First-principles data

| formula | symmetry | functional | result |
|---|---|---|---|
| trigonal AlGa₅P₅As | P3m1 | r²SCAN | volume of the unit cell 248.3 Å³; number of formula units Z 1; volume per atom 20.69 Å³ |
| tetragonal RuAu₂O₆ | I4/mmm | r²SCAN | volume of the unit cell 465.1 Å³; number of formula units Z 4 |